Simulation summary

zinc-blende GeSi, V_Ge-V_Ge pair, ordered mixed crystal
functional: hybrid DFT (HSE06)
remark: v_Ge–v_Ge(-2) can rearrange into a lower defect; a lower state of v_Ge–v_Ge(-2) may be missing; shallow levels aren't counted
min. stable charge state: -2 e